First-principles data

At the r2SCAN meta-GGA level, CrGa$_{3}$ (P4$_{2}$/mnm) shows a net spin moment of 0.00 μB per atom.
At the r2SCAN meta-GGA level, CaCuF$_{4}$ (I4/mcm) shows a net spin moment of 0.00 μB per atom.
According to r2SCAN meta-GGA, AsN$_{9}$ (P2$_{1}$/c) has a net spin moment of 0.00 μB per atom.
At the r2SCAN meta-GGA level, Cs$_{4}$NaInSn$_{3}$ (Cc) shows a net spin moment of 0.00 μB per atom.
According to r²SCAN+rVV10, AgZnGaTe$_{3}$ (Cm) has a net spin moment of 0.00 μB per atom.
According to r2SCAN meta-GGA, Sr$_{2}$Zn$_{3}$O$_{5}$ (Immm) has a net spin moment of 0.00 μB per atom.
According to OFR2, CoAu$_{5}$ (P4/mmm) has a net spin moment of 0.31 μB per atom.
At the r2SCAN meta-GGA level, CeWO4 (C2/c) shows a net spin moment of 0.03 μB per atom.
According to r2SCAN meta-GGA, LuCrOS2 (C2/m) has a net spin moment of 0.60 μB per atom.
At the r2SCAN meta-GGA level, CaSc$_{3}$Fe (Pm-3m) shows a net spin moment of 0.03 μB per atom.
According to r2SCAN meta-GGA, Np$_{2}$Ti$_{2}$O$_{5}$S$_{2}$ (I4/mmm) has a net spin moment of 0.73 μB per atom.
According to DFT (PBEsol), Li$_{2}$PdIn (F-43m) has a net spin moment of 0.00 μB per atom.